Simulation summary

CaMgTl2Br3Cl3 (space group P1) was studied in r2SCAN (remark: doubtful: the cells may differ in a second way, such as a distortion that only some of them made, so their differences needn't come from the stated change), where its cell volume (Z = 1) equals 290.2 Å³.
Cs3KH3Br (space group Pmmm) was studied in PET-MAD-S 1.6 (machine-learned potential), where its cell volume equals 289.0 Å³, its number of formula units Z equals 1 and its volume per atom equals 36.12 Å³.
Within HSE06, MgHg2ZnSe4 (space group R3m) is found to have a cell volume (hexagonal axes, 24 atoms) of 649.2 Å³.
Within SCAN, Sc3SnO (space group Pm-3m) is found to have a cell volume (5 atoms) of 87.27 Å³.
rubidium hexafluorozirconate (Rb2ZrF6) (space group P-3m1) was studied in BEEF-vdW, where its cell volume (9 atoms) equals 173.2 Å³.
Cu4Ge2Se5S (space group P1) was studied in PBEsol, where its cell volume equals 246.9 Å³ and its number of formula units Z equals 1.
Bi2InTe2Se2Cl (space group Cm) was studied in r2SCAN (remark: doubtful: it relaxed to a cell whose proportions differ from the given one's by over 8%), where its cell volume (Z = 2) equals 497.4 Å³.
PrNi2Cd2Al8 (space group Cmcm) was studied in PBE, where its cell volume equals 884.0 Å³ and its number of atoms in the cell equals 52.
YTiFe4 (space group F-43m) was studied in PBEsol (remark: doubtful), where its cell volume (Z = 4) equals 333.4 Å³ and its volume per atom equals 13.89 Å³.
NbIr (space group Pmma) was studied in PET-OMAD-S (machine-learned potential), where its cell volume equals 187.0 Å³, its number of atoms in the cell equals 12 and its volume per atom equals 15.58 Å³.
Within rev-vdW-DF2, ZrHf3SSe7 (space group Cm) is found to have a cell volume (24 atoms) of 589.8 Å³.
Hf3GeN (space group Cmcm) was studied in PET-OMat-S (machine-learned potential), where its cell volume (20 atoms) equals 326.4 Å³.
Within LDA, Mo4S5TeSe2 (space group Pm) is found to have a cell volume of 222.5 Å³ and a number of atoms in the cell of 12.
CdAs (space group P42/mnm) was studied in r2SCAN+rVV10, where its cell volume (Z = 4) equals 210.6 Å³.
FrLiMgTe2 (space group I-4m2) was studied in PBEsol, where its cell volume (10 atoms) equals 332.4 Å³.
Within r2SCAN, copper metaphosphate (CuP2O6) (space group C2/c) is found to have a cell volume (36 atoms) of 407.2 Å³ and a volume per atom of 11.31 Å³.
HfZr4S3Se7 (space group P3m1) was studied in r2SCAN+D3(BJ), where its cell volume equals 369.4 Å³ and its number of formula units Z equals 1.
Within r2SCAN+rVV10, SnSb3S3Br5 (space group P1) is found to have a cell volume of 336.8 Å³ and a number of formula units Z of 1.
CoPt2NiSi2 (space group R3m) was studied in PBEsol, where its cell volume (hexagonal axes, Z = 3) equals 242.1 Å³.
Within PBE, Ti5SnAs6 (space group C2/m) is found to have a cell volume (Z = 2) of 448.7 Å³.
LiPt2O3 (space group R-3m) was studied in r2SCAN, where its cell volume (hexagonal axes) equals 500.0 Å³ and its number of formula units Z equals 6.
Within r2SCAN, Ti2OsC (space group I4mm) is found to have a cell volume of 103.6 Å³ and a number of formula units Z of 2.
Cu2SnSiF12 (space group P-1) was studied in r2SCAN, where its cell volume equals 189.9 Å³, its number of formula units Z equals 1 and its volume per atom equals 11.87 Å³.
Fe2CoB2 (space group Cmmm) was studied in r2SCAN, where its cell volume (Z = 2) equals 88.90 Å³.
GaHf3N5 (space group I-4m2) was studied in r2SCAN, where its cell volume equals 223.9 Å³ and its number of atoms in the cell equals 18.
Hf2Sn2Se3S5 (space group Cm) was studied in PBE+D3(BJ), where its cell volume equals 562.8 Å³ and its number of atoms in the cell equals 24.
NaLiS2 (space group P63/mmc) was studied in revTPSS, where its cell volume equals 156.6 Å³ and its number of formula units Z equals 2.
NbW (space group Fd-3m) was studied in r2SCAN+D3(BJ), where its cell volume equals 264.4 Å³ and its number of atoms in the cell equals 16.
Within PBE, Sr2Zr2As3Cl3 (space group Amm2) is found to have a cell volume (20 atoms) of 543.2 Å³.
V3O3(PO4)2 (space group P21/c) was studied in r2SCAN+U, where its cell volume (64 atoms) equals 800.0 Å³.
germanium selenide (GeSe) (space group Cmcm) was studied in r2SCAN+rVV10, where its cell volume equals 209.9 Å³, its number of atoms in the cell equals 8 and its volume per atom equals 26.24 Å³.
zinc-blende SiGe was studied in MACE-MPA-0 (machine-learned potential), where its cell volume equals 173.6 Å³ and its number of formula units Z equals 4.